Formula & Symmetry & Functional & Result \\
\hline
MnBr₂ (manganese(II) bromide) & P3̄m1 & r²SCAN+rVV10 & exfoliation energy 12.72 meV/Å² \\
AgNb2Se2S4 & C2/m & r²SCAN+rVV10 & exfoliation energy 22.4 meV/Å²; exfoliation energy 78 meV/atom; layer states at Fermi level 0.48 per eV per atom; layer work function 5.57 eV; layer thickness between outermost nuclei 3.62 Å \\
Sr₄Ni & Cmce & r²SCAN+rVV10 & exfoliation energy 49.3 meV/Å²; exfoliation energy without the dispersion term 42.28 meV/Å² \\
Mo₃(OH)I₅ & C2/c & r2SCAN & exfoliation energy 3.2 meV/Å² \\
LaI₂Br & Cmcm & r²SCAN+D3 & exfoliation energy 13.2 meV/Å² \\
SiP (silicon phosphide) & P3̄m1 & r²SCAN+rVV10 & exfoliation energy 15.8 meV/Å²; exfoliation energy 43 meV/atom; exfoliation energy from a better stacking 17.6 meV/Å²; layer ionisation energy 6.14 eV \\
PtTe & R3̄m & r²SCAN+rVV10 & exfoliation energy 41.0 meV/Å²; exfoliation energy 139 meV/atom; layer states at Fermi level 0.56 per eV per atom; layer work function 4.77 eV; layer thickness between outermost nuclei 4.04 Å \\
In₂Se₃ (indium(III) selenide) & C2/m & r²SCAN+rVV10 & exfoliation energy 20.0 meV/Å²; exfoliation energy 54 meV/atom; layer ionisation energy 6.45 eV; layer electron affinity 5.21 eV \\